formula, symmetry, case, theory, remark, result
CaOsRuO6, P312, at the lattice parameters of SrOsRuO6, DFT (PBEsol), doubtful, max. atomic spin moment m_s 0.869 μ_B
BaSnO3 (110) [Pm-3m] with a Mg2Sn (111) [Fm-3m] overlayer, -, -, r2SCAN+rVV10 with HSE06 band edges, -, band offset VBM(film) − VBM(substrate) 2.91 eV; band offset CBM(film) − CBM(substrate) 0.367 eV
CsNaSeF6, P312, -, HSE06+BSE, -, ground-state direct-exciton binding energy 2.447 eV; excitation energy of the lowest-lying bright excitonic state 3.415 eV; n_BSE(589 nm) 1.630
C16H18Cu3N2O18P4, P-1, -, r2SCAN+rVV10, -, V_zz(N) 1.75 ×10²¹ V/m²; asymmetry parameter η of the N EFG tensor 0.17; magnitude of the N quadrupole coupling constant 0.865 MHz; highest-frequency N NQR line 0.685 MHz
Zn2SnSiAs4, I-4, "Al-for-Sn substitution, optimal growth conditions for forming the defect", r2SCAN with HSE06 band edges, -, formation energy at the VBM for charge state 0 0.49 eV; formation energy at the VBM for charge state -1 0.52 eV
L11 PtCu, R-3m, -, r2SCAN meta-GGA, -, V_zz(Cu) -2.46 ×10²¹ V/m²; asymmetry parameter η of the Cu EFG tensor 0.00; magnitude of the Cu quadrupole coupling constant 13.1 MHz; highest-frequency Cu NQR line 6.55 MHz
C5H4OS3, P2_1/c, -, r2SCAN+rVV10, -, ΔE_hull 211 meV/atom; atomisation energy per atom 4.70 eV atom⁻¹; density 1.87 g/cm³
a-Si4N2O5, -, "electrons trapped by the film itself, mean of the individual site values", HSE06 hybrid DFT, this method failed its lab check in oxides; a learned potential made the glass; HSE06 spreads holes too much in silica, effective correlation energy U for charge state -1 -0.46 eV
K2BaIrO4, I-4m2, under biaxial strain of -2% in the (001) plane, PBEsol+SOC, -, total magnetic moment per atom 0.00 Bohr magnetons per atom
Ti5Nb2Au, I4/mmm, -, r2SCAN meta-GGA, -, calculated electronic band gap E_g with SOC included 0.00 eV
MgNbNi2, Fm-3m, -, AM05, -, mean atomic volume 13.8 Å^3/atom
K6ZnS4, P6_3mc, -, HSE06 hybrid DFT, -, calculated minimum direct band gap 2.99 eV; calculated electronic band gap E_g with SOC included 2.98 eV
FeB2O4, P-1, "(001) surface, ending in O over B, from the bulk band edges", r2SCAN+U, -, surface ionization potential (IP) 6.37 eV
Zr2Cr3Ru, Cmcm, -, r2SCAN+SOC, -, spin contribution to the magnetization 0.28 T
KC4N3, P-1, -, r2SCAN meta-GGA, -, nearest-neighbour bond length d(C–N) 1.16 Å; smallest carbon–carbon separation d_min 1.40 Å; nearest-neighbour bond length d(K–N) 2.86 Å
double perovskite La2MgSnO6, -, holes, HSE06+SOC, -, thermopower S with 1e+18 carriers/cm³ at 600 K 729 uV/K; thermopower S with 1e+19 carriers/cm³ at 600 K 531 uV/K; thermopower S with 1e+20 carriers/cm³ at 600 K 340 uV/K; thermopower S with 1e+21 carriers/cm³ at 600 K 182 uV/K